We ran DFT-HSE06 on monoclinic CsYCoBr6 [C2, No. 5] and found that its computed VBM–CBM gap is 3.93 eV.